First-principles data

formula	space group	system	method	remark	result
ordered GeS$_{0.25}$Se$_{0.75}$	Cmc2$_{1}$, #36	atomically thin sheet, layer count 1	r²SCAN+rVV10	doubtful: it relaxed to a cell whose proportions differ from the given one's by over 8%	energy of cleavage 0.46 J m⁻²
PbZrO$_{4}$	I4$_{1}$/a, #88	oxygen vacancy (V$_{\mathrm{O}}$)	HSE	further charges may be stable	(2+/0) CTL above the VBM 2.05 eV; (2+/0) CTL below the CBM 0.92 eV
Ru(0001) in contact with antifluorite-structured Na$_{2}$O(110)	-	-	r²SCAN+rVV10 with HSE06 band edges	-	φ$_{Bn}$ 0.781 eV
NbFeP	P21/m	-	r²SCAN	-	net magnetic moment μ 0.00 μ_B/atom
AcAg$_{2}$F$_{6}$	C2/m, #12	-	r²SCAN	-	plasma frequency 1.10 eV; root-mean-square Fermi velocity 1.48 ×10⁵ m/s; ρ·λ 64.1 ×10⁻¹⁶ Ω m²; smallest intraband plasma frequency 0.79 eV; largest principal value of ω$_{p}$ 1.45 eV; ρ$_{0λ}$ along the best axis 39.2 ×10⁻¹⁶ Ω m²
Rb$_{2}$LaCeSe$_{4}$	P2/m, #10	-	r²SCAN+rVV10	-	effective electron mass in the b direction 11 m0; conduction-band effective mass at 2° from the a axis 20 m0
LaPd2Si	R-3m	-	LDA+SOC	-	near-Fermi-level density of states (DOS, window half-width ≈ 0.2 eV) 0.520 states/eV per atom; Fermi-surface average of v$_{F}$ 5.624 10⁵ m/s
HfBi2	Pnnm	-	r²SCAN+rVV10	-	44 component of the elastic stiffness tensor in Voigt notation 52.6 GPa; 55 component of the elastic stiffness tensor in Voigt notation 51.1 GPa; 66 component of the elastic stiffness tensor in Voigt notation 45.7 GPa
SrBi4S7	Cm	-	r²SCAN+rVV10	without LO-TO splitting	maximum zone-center phonon frequency (no LO-TO splitting) 291 cm⁻¹
ScOBr	P213	-	HSE	-	theoretical VBM–CBM gap 5.23 eV
Fe$_{5}$Rh$_{6}$Pt	Cmmm, #65	-	r²SCAN	-	absolute local spin moment on Pt including SOC 0.23 μB; total spin mag. moment incl. SO coupling 22.80 μB per formula unit
MgCdSi$_{2}$As$_{4}$	I-4, #82	substitutional phosphorus impurity at the silicon site (P$_{\mathrm{Si}}$), 2d site at (0, 0.5, 0.75)	r²SCAN with HSE06 band edges	further charges may be stable	(1+/1−) CTL above the VBM 1.37 eV; (1+/1−) CTL below the CBM 0.51 eV